crystal & symmetry & theory & result \\
\hline
In3AlN3As & P3m1 & r²SCAN & conventional cell volume (Z = 2) 273.2 Å³ \\
Ca3SiSe5 & P-1 & r²SCAN & unit cell volume 1022 Å³; number of atoms in the cell 36 \\
RbCuZrS3 & Cmcm & revTPSS & unit-cell volume 543.1 Å³; number of formula units Z 4 \\
CrTeI & F-43m & r2SCAN+rVV10 & conventional cell volume 1430 Å³; number of formula units Z 16 \\